Simulation summary

crystal; symmetry; system; functional; remark; result
Li2BaSiS4; I-42m; -; r2SCAN; -; calculated band gap 3.12 eV
Ga3VO7; R3m; electrons; HSE06 + spin-orbit coupling; The electrons are so heavy that they may hop rather than move in bands, which the calculation assumes; "Seebeck coefficient at 900 K (doping 1e+18 per cm³) -884 μV/K; Seebeck coefficient at 900 K (doping 1e+19 per cm³) -686 μV/K; Seebeck coefficient at 900 K (doping 1e+20 per cm³) -487 μV/K; Seebeck coefficient at 900 K (doping 1e+21 per cm³) -287 μV/K"
intermetallic ZrCuSn; P63/mmc; -; r2SCAN; -; "reflectance (450 nm) 44 %; reflectance (550 nm) 47 %; reflectance (633 nm) 48 %; reflectance (650 nm) 49 %"
potassium sodium ruthenium oxide (K3NaRu2O8); C2/c; -; r2SCAN; -; "energy above hull 21 meV/atom; cohesive energy 4.26 eV/atom; density 3.38 g/cm³"
orthorhombic perovskite GaGdO3; -; -; PBEsol; -; "strongest infrared line 296 cm-1; strongest infrared line's intensity 967 km/mol; total infrared intensity 4138 km/mol; highest polar longitudinal frequency 623 cm-1"
Ca3Zn2Sn3; Cmcm; -; r2SCAN; -; formation energy -0.59 eV/atom
Sn5Sb; P6/mmm; -; r2SCAN; -; "colour CIELAB (L*) 93; colour CIELAB (a*) -3; colour CIELAB (b*) -3; colour CIELAB (C*) 4"
tantalum chromium boride (Ta2CrB2); P4/mbm; -; PBEsol; -; "shear modulus 222 GPa; Young's modulus 533 GPa"
AsIn3Te3; Cm; at 600 K; r2SCAN+rVV10; -; "median free path (heat carriers) 11 nm; median speed (heat carriers) 1.3 km/s; median lifetime (heat carriers) 8.9 ps"
intermetallic NbRh4Al; F-43m; -; PBEsol; -; volume 15.0 Å³/atom
cesium potassium sodium chloride (CsK2Na3Cl6); C2/m; -; r2SCAN+rVV10 shifted to the HSE06 gap; -; "onset of direct absorption at 1 per μm 6.34 eV; calculated onset above band gap 0.10 eV; onset of direct absorption at 10 per μm 7.07 eV; direct absorption at 589 nm 0.00 per μm; efficiency of an ideal solar cell 0.5 μm thick by direct absorption 0.0 %"
copper cobalt oxide (CuCoO3); R-3; -; r2SCAN+U; One compound that might be among its lowest competing phases, Cu5Co19O32 (structure by analogy, space group R3m, with 56 atoms in its primitive cell), went uncalculated, so the energy above the hull may be too low; energy above hull 40 meV/atom
calcium iridium nitride (Ca3IrN3); Cmcm; -; r2SCAN; -; volume 15.5 Å³/atom
RaCrN3; P21/m; -; r2SCAN; -; formation energy -0.69 eV/atom
F-43m GaSb(111)A on P-3m1 BaMg2Bi2(0001), fit 2; -; -; r2SCAN+rVV10; -; "work of separation 0.843 J/m²; shortest distance across 2.92 Å; interface dipole 0.527 eV"
B0.8Sc0.2O1.5 on a 4H-SiC substrate; -; -; r2SCAN with hybrid band edges; a learned potential made the glass; hole barrier 2.785 eV